Simulation summary

CoPt$_{6}$Ge [Fmmm] by DFT (r2SCAN) => avg. Bader vol. (Co) 9.8 Å^3, avg. Bader vol. (Pt) 16.2 Å^3, avg. Bader vol. (Ge) 11.5 Å^3
UPd2Rb2S4 [C2/m] by DFT (r2SCAN) => avg. Bader vol. (Rb) 27.1 Å^3, avg. Bader vol. (Pd) 18.5 Å^3, avg. Bader vol. (U) 18.6 Å^3, avg. Bader vol. (S) 26.9 Å^3
CoRuO$_{4}$ [P2$_{1}$/c] by r2SCAN+U => avg. Bader vol. (Co) 7.7 Å^3, avg. Bader vol. (Ru) 9.7 Å^3, avg. Bader vol. (O) 11.0 Å^3
CaZn$_{2}$In$_{2}$ [I4/mmm] by DFT (r2SCAN) => avg. Bader vol. (Ca) 15.7 Å^3, avg. Bader vol. (Zn) 22.0 Å^3, avg. Bader vol. (In) 25.9 Å^3